DFT-r2SCAN run on Pd31Si12 [P321] finished: number of electrons in occupied 4d states per Pd atom = 9.3, occupied Pd 4d band centre relative to E_F = -3.34 eV, number of electrons in occupied 3p states per Si atom = 2.7, occupied Si 3p band centre relative to E_F = -4.47 eV
r2SCAN+U run on NaNi3O6 [C2/m] finished: number of electrons in occupied 3d states per Ni atom = 8.0, occupied Ni 3d band center relative to the valence band maximum = -3.94 eV, number of electrons in occupied 2p states per O atom = 4.9, occupied O 2p band center relative to the valence band maximum = -3.48 eV
DFT-r2SCAN run on Y2NiAl4Ge2 [I4/mmm] finished: number of electrons in occupied 4s states per Ge atom = 1.3, occupied Ge 4s band centre relative to E_F = -9.13 eV, number of electrons in occupied 4p states per Ge atom = 3.0, occupied Ge 4p band centre relative to E_F = -3.30 eV
DFT-r2SCAN run on Y4FeAl [C2/m] finished: number of electrons in occupied 4d states per Y atom = 2.1, occupied Y 4d band centre relative to E_F = -1.38 eV, number of electrons in occupied 3d states per Fe atom = 6.8, occupied Fe 3d band centre relative to E_F = -2.29 eV, number of electrons in occupied 3p states per Al atom = 2.6, occupied Al 3p band centre relative to E_F = -1.59 eV